DFT results

Heusler TiCu2In [Fm-3m] / PET-OMAD-S (machine-learned potential) / volume of the conventional unit cell: 234.1 Å³ / number of atoms in the cell: 16
NbO2 [I41/amd] / HISS / volume of the conventional unit cell (Z = 4): 138.7 Å³
CuU3N6 [P21/m] / r²SCAN / volume of the conventional unit cell (Z = 2): 250.8 Å³
InTe2 [C2/m] / r2SCAN+rVV10 / volume of the conventional unit cell (12 atoms): 442.7 Å³ / volume per atom: 36.89 Å³
Sn6Ge3Pb2Si [C2] / GGA-PBE / volume of the conventional unit cell: 788.0 Å³ / number of atoms in the cell: 24 / volume per atom: 32.83 Å³
Al3NP2 [P3m1] / HSE / volume of the conventional unit cell (Z = 1): 100.9 Å³ / volume per atom: 16.81 Å³
monoclinic Pt3Si / GGA-PBEsol / volume of the conventional unit cell: 233.6 Å³ / number of atoms in the cell: 16 / volume per atom: 14.60 Å³
Hf2C [P-3m1] / r2SCAN-L / volume of the conventional unit cell: 49.16 Å³ / number of formula units Z: 1
BaSc2(P2O7)2 [P-1] / r²SCAN / volume of the conventional unit cell: 303.2 Å³ / number of atoms in the cell: 21 / volume per atom: 14.44 Å³
Li60AgNb11O60 [P2/m] / r²SCAN / volume of the conventional unit cell: 1274 Å³ / number of formula units Z: 1 / volume per atom: 9.650 Å³
Na2UO4 [I4/mmm] / r2SCAN-L / volume of the conventional unit cell (14 atoms): 219.0 Å³
C5H6BrNO4S [P21/c] / r2SCAN+rVV10 / volume of the conventional unit cell (72 atoms): 804.2 Å³ / volume per atom: 11.17 Å³
Zn2SSe [I-42d] / PET-OMat-S (machine-learned potential) / volume of the conventional unit cell: 349.5 Å³ / number of atoms in the cell: 16 / volume per atom: 21.85 Å³
GeSi3O8 [C2/m] / PET-OMAD-S (machine-learned potential) / volume of the conventional unit cell: 197.6 Å³ / number of formula units Z: 2
Th2NAsO [Cm] / HSE / volume of the conventional unit cell (Z = 8): 790.0 Å³ / volume per atom: 19.75 Å³
Se [Cmcm] / r2SCAN+rVV10 / volume of the conventional unit cell (8 atoms): 233.2 Å³
ScFe6Ga6 [Immm] / r²SCAN / volume of the conventional unit cell: 359.8 Å³ / number of formula units Z: 2 / volume per atom: 13.84 Å³
LaCuGa3 [I4mm] / GGA-PBE / volume of the conventional unit cell (Z = 2): 195.5 Å³
Mg2ZrTiO6 [R3] / r²SCAN / volume of the conventional unit cell (hexagonal axes): 324.4 Å³ / number of formula units Z: 3
BaAu2(SO4)4 [C2/m] / r²SCAN / volume of the conventional unit cell (46 atoms): 759.0 Å³ / volume per atom: 16.50 Å³
K2Na2GeO4 [C2/m] / PET-OMat-S (machine-learned potential) / volume of the conventional unit cell: 275.3 Å³ / number of atoms in the cell: 18
InSi4P [C2] / r²SCAN / volume of the conventional unit cell: 281.2 Å³ / number of atoms in the cell: 12 / volume per atom: 23.43 Å³
LaRuSi3 [I4mm] / HSE / volume of the conventional unit cell (Z = 2): 178.7 Å³
Zr4SnSe10 [C2/m] / rVV10 / volume of the conventional unit cell (30 atoms): 792.1 Å³
RbO2Cl [Cmcm] / r²SCAN / volume of the conventional unit cell: 320.6 Å³ / number of atoms in the cell: 16 / volume per atom: 20.04 Å³
CoGaS [Pmn21] / r²SCAN / volume of the conventional unit cell (6 atoms): 85.39 Å³ / volume per atom: 14.23 Å³
CaAl2Si2-type BaMg2As2 / r2SCAN+rVV10 / volume of the conventional unit cell (5 atoms): 133.6 Å³
wolframite-type ScTaO4 [P2/c] / GGA-PBEsol / volume of the conventional unit cell (Z = 2): 138.2 Å³
V3IrN [Pm-3m] / GGA-PBEsol / volume of the conventional unit cell: 58.16 Å³ / number of formula units Z: 1
AgCuAu2Sn2 [Immm] / PET-MAD-S 1.6 (machine-learned potential) / volume of the conventional unit cell (Z = 2): 231.5 Å³
Hf4Zr4Ir4CoNi3 [P-43m] / GGA-PBEsol / volume of the conventional unit cell: 264.8 Å³ / number of formula units Z: 1 / volume per atom: 16.55 Å³
LiTa3O8 [C2/c] / HSE / volume of the conventional unit cell: 551.5 Å³ / number of atoms in the cell: 48